Simulation summary

Task: estimate the GGA-PBEsol result for BaSn2O3 in Imma.
Answer: cell volume (24 atoms) 504.8 Å³ and volume per atom 21.03 Å³

Task: estimate the GGA-PBE result for orthorhombic Ca1 Fe1 O1 S1 in Pmmm.
Answer: cell volume 67.50 Å³ and number of formula units Z 1